Calculated properties

Q: What does r2SCAN give for La4CoAl (F-43m)?
A: The cell volume (96 atoms) is 2683 Å³ and the volume per atom is 27.95 Å³.

Task: estimate the HSE06 result for TlBa2NbO6 (Amm2).
Answer: unit cell volume 308.8 Å³ and number of formula units Z 2

Q: What does HSE06 give for GaCu3 (Pm-3m)?
A: The cell volume is 50.32 Å³ and the number of atoms in the cell is 4.

Q: What does PBEsol+D3 give for antimony phosphate (SbPO4) (Cmcm)?
A: The cell volume V (Z = 4) is 307.7 Å³ and the volume per atom is 12.82 Å³.

Q: What does r²SCAN+rVV10 give for CrAlSe3 (P21/m)?
A: The conventional cell volume (10 atoms) is 234.8 Å³.

Q: What does r²SCAN+SOC give for In3Sn (Pm-3m)?
A: The volume of the conventional unit cell is 106.3 Å³ and the number of formula units Z is 1.

Task: estimate the PBEsol result for MgCu2SnS4 (P-42m).
Answer: conventional cell volume (8 atoms) 161.8 Å³

Q: What does PET-OMAD-S+D3(BJ) (machine-learned potential) give for K2O6BrCl (R3m)?
A: The volume of the conventional unit cell (hexagonal axes) is 469.7 Å³ and the number of formula units Z is 3.